| formula | symmetry | system | functional | remark | result |
|---|---|---|---|---|---|
| potassium silver iridium bromide (K₂AgIrBr₆) | R3̄, no. 148 | - | r2SCAN+rVV10 | - | energy above the hull (EAH) 29 meV atom⁻¹; energy of cohesion 3.15 eV/atom; crystallographic density Dx 5.10 g/cc; formation energy with SOC -1.003 eV/atom |
| Mo₂Co₄PtGeSi₄ | I4mm, no. 107 | - | GGA-PBEsol | - | net magnetic moment μ 0.11 Bohr magnetons per atom |
| potassium zinc chloride (K₃ZnCl₅) | I4/mcm, no. 140 | - | r2SCAN+rVV10 | - | energy above the hull (EAH) 0.0 meV atom⁻¹; energy of cohesion 3.26 eV/atom; crystallographic density Dx 2.50 g/cc |
| CH₉Cl₂N₅ | P2₁/c, no. 14 | - | r2SCAN+rVV10 | - | n(C 2p) per atom summed over filled states 1.7; normalized first moment of the occupied C 2p projected density of states about the VBM -6.33 eV; n(H 1s) per atom summed over filled states 0.5; normalized first moment of the occupied H 1s projected density of states about the VBM -7.24 eV; n(N 2p) per atom summed over filled states 3.8; normalized first moment of the occupied N 2p projected density of states about the VBM -5.62 eV |
| TiMo₄Al intermetallic | C2/m, no. 12 | - | PET-OMat-S (machine-learned potential) | - | VRH shear modulus G 72.07 GPa; VRH Young's modulus 191.3 GPa; ν (Hill average) 0.328; longitudinal sound velocity vl (polycrystalline) 5.902 km/s; vt (polycrystal) 2.988 km/s; elastic Debye temperature θD 398.1 K |
| A15 Mo₃Al | Pm3̄n, no. 223 | (1 1 0) surface plane, terminated by Al over Mo and, on the other side, terminated by Mo over Mo and Mo | r²SCAN | - | averaged surface energy E_surf 3.05 J/m2; mean direction-averaged surface stress (tensile positive) 3.6 N/m |
| Pb₅CdS₅Se | P3m1, no. 156 | +2% strain along the [0001] axis, no transverse cell relaxation | HSE | - | calculated lowest direct bandgap 1.174 eV; E_strained − E_unstrained 2.312 meV atom⁻¹; uniaxial stress (tension positive) 1.203 GPa |
| Sn₃SbF₉ | Pbcm, no. 57 | 121Sb nuclear gamma resonance (NGR) spectrum | r²SCAN | - | Sb isomer shift δ (vs. InSb) -6.40 mm/s; quadrupolar coupling constant at the Sb nucleus 15.18 mm/s; antimony electric field gradient (Vzz) -34.6 ×10²¹ V/m²; EFG asymmetry (Sb) 0.01 |
| Y₆SnSe₃S₂ | C2/m, no. 12 | - | r²SCAN | - | ⟨V_Bader⟩(Y) 16.2 Å3; ⟨V_Bader⟩(Sn) 38.0 Å3; ⟨V_Bader⟩(Se) 32.5 Å3; ⟨V_Bader⟩(S) 28.5 Å3 |
| Sr₂Zn₃As₂O₂ | I4/mmm, no. 139 | - | r²SCAN | - | modulus of the arsenic nuclear quadrupole coupling e²Qq/h 16.5 MHz; highest As NQR frequency 8.25 MHz; oxygen electric field gradient (Vzz) 6.15 ×10²¹ V/m²; EFG asymmetry (O) 0.54; modulus of the oxygen nuclear quadrupole coupling e²Qq/h 3.81 MHz; highest O NQR frequency 1.09 MHz |
| spinel ZnGa₂O₄ | - | Cl substituting for O | HSE | further charges may be stable | transition level ε(+1/0) measured from the VBM 4.37 eV; transition level ε(+1/0) measured down from the CBM 0.03 eV |
| EuAsO₂I | P2₁/m, no. 11 | - | r²SCAN | - | europium electric field gradient (Vzz) 9.89 ×10²¹ V/m²; EFG asymmetry (Eu) 0.80; modulus of the europium nuclear quadrupole coupling e²Qq/h 216 MHz; highest Eu NQR frequency 59.1 MHz; arsenic electric field gradient (Vzz) -27.4 ×10²¹ V/m²; EFG asymmetry (As) 0.96 |
| VCrPt2 | P4/mmm | - | r²SCAN | - | free-carrier plasma frequency 4.76 eV; vF,rms 4.19 ×10⁵ m/s; figure of merit ρ0λ 9.97 ×10⁻¹⁶ Ω m²; ħω_p,min 4.52 eV; highest plasma frequency ωp in any direction 5.22 eV; product of bulk resistivity and mean free path (ρ0λ) along the optimal axis 8.85 ×10⁻¹⁶ Ω m² |
| bcc Mo(100)/rhombohedral Ba₃As₂O₈(011̄2) junction | - | - | r2SCAN+rVV10 | - | shortest interfacial contact distance 2.11 Å; interfacial dipole 1.65 eV |
| LaYIn3 | Cmcm | - | r²SCAN | - | n(In 5s) per atom summed over filled states 1.1; indium 5s band centre (filled states only, Fermi level at zero) -5.99 eV; n(In 5p) per atom summed over filled states 2.1; indium 5p band centre (filled states only, Fermi level at zero) -2.35 eV |
| Ru₂Pt₇ intermetallic | P3̄1m, no. 162 | - | GGA-PBEsol | - | calculated E_gap 0.00 eV |
| lead mercury tin selenide (Pb₂HgSn₃Se₆) | C2/m, no. 12 | - | r²SCAN | - | softest optical mode frequency at q = 0 (negative if unstable) -34.46 cm^-1 |
| cesium nickel hydride (Cs₂NiH₄) | I4/mmm, no. 139 | (1 0 0) surface plane, 12.2 Å thick film | GGA-PBEsol | - | CBM depth below vacuum 1.81 eV |
| Sr₂Bi₂O₂S₃ | C2/m, no. 12 | H interstitial defect | r2SCAN with HSE06 band edges | - | 0–0 transition energy for hole capture starting from charge state -1 1.32 eV; E_rel (h⁺ capture at q = -1) 1.48 eV |
| LaTaON₂ | P1, no. 1 | - | r²SCAN | - | valence-band hole effective mass at an angle of 3° to a 1.7 m_e; hole mass 2° off [011] 1.9 m_e; hole mass 2° off [011̄] 12 m_e |
| tetragonal YNbO4 | I41/a | Ti on Nb's site | HSE | - | transition level ε(+1/-1) measured from the VBM 1.20 eV; transition level ε(+1/-1) measured down from the CBM 4.25 eV |
| VFeRhPt | Pmmm | -0.5% uniaxial strain along [001] | GGA-PBEsol | doubtful | density of states N(E) averaged over approximately EF ± 0.2 eV 0.580 states/eV per atom; mean Fermi speed 3.564 10⁵ m/s; spin polarisation in the vicinity of the Fermi level -48.45 %; maximum local spin moment 2.485 Bohr magnetons; E_strained − E_unstrained 0.262 meV atom⁻¹; uniaxial stress (tension positive) -1.240 GPa |
| ZnAlBS₄ | I4̄, no. 82 | hole carriers | r2SCAN with spin–orbit coupling | - | peak τ-scaled power factor σS²/τ at room temperature 24 ×10¹⁰ W/(m K² s); peak τ-scaled power factor σS²/τ at 600 K 46 ×10¹⁰ W/(m K² s); peak τ-scaled power factor σS²/τ at 900 K 52 ×10¹⁰ W/(m K² s) |
| rubidium potassium sodium arsenide (RbK₃Na₂As₂) | P3m1, no. 156 | - | LC-ωPBE | without LO-TO splitting | highest-frequency Γ mode without LO–TO splitting 167 cm^-1 |